DFT results

orthorhombic Cu$_{7}$Ag$_{2}$NiIr$_{2}$ (space group Pmm2, no. 25) by LDA → unit cell volume 147.0 Å³, number of atoms in the cell 12, volume per atom 12.25 Å³
SmCuO3 (space group Pm-3m) by PET-OMat-S (machine-learned potential) → unit cell volume 55.38 Å³, number of formula units Z 1, volume per atom 11.08 Å³
rutile TiO$_{2}$ by rSCAN → unit cell volume (6 atoms) 62.53 Å³
cubic Pt$_{4}$Mg$_{3}$Sc (space group Im$\bar{3}$m, no. 229) by r²SCAN → cell volume 257.6 Å³, number of atoms in the cell 16, volume per atom 16.10 Å³
zincblende HgSe by vdW-DF-cx → unit cell volume 234.4 Å³, number of formula units Z 4
trigonal ordered Al$_{0.5}$In$_{0.5}$N (space group P3m1, no. 156) by MACE-MPA-0 (machine-learned potential) → conventional cell volume 52.61 Å³, number of atoms in the cell 4, volume per atom 13.15 Å³
orthorhombic ZnCd$_{4}$S$_{2}$Se$_{3}$ (space group Imm2, no. 44) by Stillinger-Weber (force field) → volume of the unit cell 509.5 Å³, number of formula units Z 2
hexagonal BePtMn (space group P$\bar{6}$2m, no. 189) by r²SCAN → cell volume 114.9 Å³, number of formula units Z 3
MgNiPtZn (space group F-43m) by GGA-PBEsol → cell volume 216.7 Å³, number of formula units Z 4, volume per atom 13.54 Å³
monoclinic Ti$_{2}$O$_{3}$S (space group Cm, no. 8) by r²SCAN → volume of the unit cell (Z = 26) 2235 Å³
orthorhombic SiGe (space group Pmma, no. 51) by GFN1-xTB (tight binding) → unit-cell volume 92.42 Å³, number of formula units Z 2
BaYO₆I (space group No. 149) by GGA-PBEsol → cell volume V 149.4 Å³, number of atoms in the cell 9